Computed values

Q: What does r2SCAN+rVV10 give for MnPd2Te3 (manganese palladium telluride) in P2_1/m, monoclinic?
A: The electrons per atom (filled shells, Mn 3d) is 5.5, the band centre from the Fermi level (filled shells, Mn 3d) is -3.26 eV, the electrons per atom (filled shells, Pd 4d) is 9.3, the band centre from the Fermi level (filled shells, Pd 4d) is -3.36 eV, the electrons per atom (filled shells, Te 5s) is 1.9 and the band centre from the Fermi level (filled shells, Te 5s) is -11.53 eV.

Q: What does HSE06 hybrid DFT give for strontium replacing silver in ε-silver vanadium oxide in C2/m, monoclinic?
A: The transition level above valence band (+1/0) is 1.87 eV and the transition level below conduction band (+1/0) is 0.03 eV.

Q: What does B3LYP give for Al3PAs2 in Imm2 (+3% biaxial strain in the (001) plane, other dimensions held)?
A: The theoretical band gap is 2.69 eV.

Task: estimate the r2SCAN meta-GGA result for YPtAuAg in I-4m2 (-0.5% uniaxial strain along [001]).
Answer: volume 18.8 Å³/atom